Simulation summary

Q: What does a fit to the RPA's screening (on r2SCAN's bands) give for Cd4TeSe2S in I-42m?
A: The inverse range of the screening is 1.17 Å⁻¹.

Task: estimate the a fit to the RPA's screening (on r2SCAN's bands) result for arsenic pentaselenide in Fdd2.
Answer: inverse range of the screening 1.11 Å⁻¹

Task: estimate the a fit to the RPA's screening (on r2SCAN's bands) result for Rb2AgNbSe4 in Fddd.
Answer: inverse range of the screening 1.17 Å⁻¹

Task: estimate the a fit to the RPA's screening (on r2SCAN's bands) result for ordered Mg$_{0.4}$Cd$_{0.6}$Se in I$\bar{4}$m2.
Answer: inverse range of the screening 1.15 Å⁻¹

Task: estimate the a fit to the RPA's screening (on r2SCAN's bands) result for CaZnTeS in R3m.
Answer: inverse range of the screening 1.15 Å⁻¹

Task: estimate the a fit to the RPA's screening (on r2SCAN's bands) result for Cu$_{2}$AlBSe$_{4}$ in I$\bar{4}$.
Answer: inverse range of the screening 1.27 Å⁻¹

Q: What does a fit to the RPA's screening (on r2SCAN's bands) give for calcium zinc arsenate hydroxide in P2$_{1}$2$_{1}$2$_{1}$?
A: The inverse range of the screening is 1.43 Å⁻¹.

Q: What does a fit to the RPA's screening (on r2SCAN's bands) give for Mg$_{2}$CdO$_{3}$ in P$\bar{3}$m1?
A: The inverse range of the screening is 1.45 Å⁻¹.